Simulation summary

At the PBEsol level, Nb3Al4 (space group I4/mmm) shows a unit cell volume (14 atoms) of 233.2 Å³ and a volume per atom of 16.66 Å³.
At the SG4 level, SrPtGe3 (space group Fmm2) shows a unit cell volume of 403.0 Å³, a number of atoms in the cell of 20 and a volume per atom of 20.15 Å³.
At the r2SCAN+rVV10 level, Ba2GeS4 (space group P2_1/m) shows a unit cell volume (Z = 2) of 382.2 Å³.
At the r²SCAN level, Zr2Mn3Fe (space group P6_3/mmc) shows a unit cell volume (Z = 2) of 193.1 Å³.
According to PBEsol, SbAlPAs (space group P3m1) has a unit cell volume (Z = 1) of 106.9 Å³.
According to PET-OMat-S (machine-learned potential), PbSi3C4 (space group P3m1) has a unit cell volume of 98.65 Å³ and a number of formula units Z of 1.
According to PBEsol, Be4ZnTe5 (space group I-4m2) has a unit cell volume of 464.4 Å³ and a number of formula units Z of 2.
At the r²SCAN level, MoGe2O6 (space group C2/c) shows a unit cell volume of 478.4 Å³, a number of formula units Z of 4 and a volume per atom of 13.29 Å³.